tetragonal AuIr2Ta2 (P4/mbm, no. 127) was studied in r2SCAN, where its perceptual lightness L* equals 76, its redness (a*) equals 1, its CIELAB b* equals 0.00 and its CIELAB chroma equals 1. Li_Mg in orthorhombic GeMgSr (Pnma, no. 62) was studied in r²SCAN with HSE06 band edges, where its (0/−) level relative to the valence band maximum equals 0.01 eV and its (0/−) level's depth below the conduction band minimum equals 0.38 eV. Within r²SCAN+rVV10, stannite-type Cu2GeTe4Zn is found to have an elastic compliance sum S11 + S12 at 0 K of 14.5 1/TPa, an elastic compliance S13 at 0 K of -8.49 1/TPa and an elastic compliance S33 at 0 K of 22.9 1/TPa. Fe4CoPt3 (P4/mmm) was studied in HSE06, where its theoretical bandgap equals 0.00 eV. Within r²SCAN+rVV10, monoclinic GeSi2Te3Y6 (C2/m, no. 12) is found to have a ΔEf of -1.35 eV/atom. Within PBE0, monoclinic Cs2Ge3S8Zn (P21/c, no. 14) (remark: it relaxed far from the starting structure) is found to have a theoretical minimum direct energy gap of 4.14 eV. Within r²SCAN+U, the (311) surface of Ba2FeSbO6 (Fm-3m) is found to have a surface energy σ of 1.20 J m-2. triclinic As2CoCuO7 (P1, no. 1) was studied in r²SCAN+U and HSE06, where its maximum longitudinal piezoelectric coefficient e33* equals 1.41 C/m2, its effective d33 along the optimum direction equals 12.7 pC/N, its largest shear piezoelectric strain coefficient equals 18.4 pC/N, its magnitude of the piezoelectric charge constant under hydrostatic pressure equals 6.5 pC/N, its largest longitudinal piezoelectric voltage constant equals 96.2 mV m/N and its highest thickness coupling coefficient k_t² equals 10.2 %. monoclinic Cd5Nd2S8 (P2/m, no. 10) was studied in r2SCAN, where its volume per atom equals 26.1 Å^3/atom. Within r2SCAN, tetragonal AgAl3As2Se2 (P-4m2, no. 115) is found to have an averaged LO-phonon energy ELO of 38 meV. rhombohedral Te8TiZr4 (R-3m, no. 166) was studied in r²SCAN+rVV10, where its avg. Bader charge (Zr) equals 1.69 e, its avg. Bader charge (Ti) equals 1.34 e and its avg. Bader charge (Te) equals -1.01 e. Within r²SCAN+rVV10, Cs2OsBr2F4 (Fmmm) is found to have an electron effective mass along a of 4.6 m_0 and a conduction-band effective mass along b of 18 m_0. trigonal Si3N4 (10-10) on orthorhombic FeP2 (001) was studied in r²SCAN+rVV10, where its work of separation equals 2.35 J m-2, its shortest interatomic distance across the interface equals 1.69 Å and its interface dipole potential step ΔV equals 1.50 eV. tetragonal Cu2MoSe4 (I-42m, no. 121) was studied in r²SCAN+SOC (remark: The undoped crystal's own electrons and holes change the coefficient by 10 μV/K or more up to 10¹⁸ per cm³ at 900 K, and the second set's often at heavier doping and lower temperature too. Those values hang on the gap, and on giving electrons and holes the same relaxation time. r2SCAN usually makes a gap too narrow. HSE06 gives these bands a gap of 1.51 eV), where its thermopower S (undoped, T = 600 K) equals 321 μV/K and its thermopower S (undoped, T = 900 K) equals 270 μV/K. Within r²SCAN+rVV10, GaUI4 (C2/m) is found to have a theoretical minimum direct energy gap of 0.75 eV and a theoretical SOC-corrected band gap of 0.52 eV. monoclinic BiO5VZn (P21/c, no. 14) was studied in HSE06, where its theoretical bandgap equals 4.24 eV.